With r2SCAN+rVV10, we obtain for BaAsSe2F (P-1, no. 2) an electron effective mass parallel to the layers of 0.59 m_e, an electron effective mass for density of states calculations of 2.3 m_e, a conduction band effective density of states Nc at 300 K of 9e+19 cm^-3, an energy separation between the two lowest conduction bands of 0.03 eV, an effective mass (holes) of 3.5 m_e and an in-plane hole mass of 2.4 m_e.
Calculations on ZnGeF4 (C2/c) with r2SCAN+rVV10 yield an electron effective mass parallel to the layers of 0.67 m_e, an electron effective mass for density of states calculations of 1.1 m_e, a conduction band effective density of states Nc at 300 K of 2.7e+19 cm^-3, an energy separation between the two lowest conduction bands of 1.15 eV, an effective mass (holes) of 1.0 m_e and an in-plane hole mass of 0.92 m_e.
Calculations on Al2AmBr8 (P2/c, no. 13) with r2SCAN+rVV10 yield an electron effective mass parallel to the layers of 0.34 m_e, an electron effective mass for density of states calculations of 0.28 m_e, a conduction band effective density of states Nc at 300 K of 3.7e+18 cm^-3, a ΔE to next CB (same spin) of 0.70 eV, an E_CBM(opposite spin) − E_CBM of 0.25 eV and a mh* (DOS) of 18 m_e.
Calculations on C8H8CdN4S2 (C2/c, no. 15) with r2SCAN+rVV10 yield an electron effective mass parallel to the layers of 1.2 m_e, an electron effective mass for density of states calculations of 1.6 m_e, a conduction band effective density of states Nc at 300 K of 5.1e+19 cm^-3, an energy separation between the two lowest conduction bands of 0.11 eV, an effective mass (holes) of 3.0 m_e and an in-plane hole mass of 2.2 m_e.
Calculations on BaSe2F10 (C2/c, no. 15) with r2SCAN+rVV10 yield an electron effective mass parallel to the layers of 3.6 m_e, an electron effective mass for density of states calculations of 4.4 m_e, a conduction band effective density of states Nc at 300 K of 2.3e+20 cm^-3, an energy separation between the two lowest conduction bands of 0.05 eV, an effective mass (holes) of 3.8 m_e and an in-plane hole mass of 5.0 m_e.
Calculations on CuVP2S6 (P1, no. 1) with r2SCAN+rVV10 yield an electron effective mass parallel to the layers of 7.3 m_e, an electron effective mass for density of states calculations of 5.3 m_e, a conduction band effective density of states Nc at 300 K of 3e+20 cm^-3, a ΔE to next CB (same spin) of 0.87 eV, an E_CBM(opposite spin) − E_CBM of 0.99 eV and an effective mass (holes) of 2.7 m_e.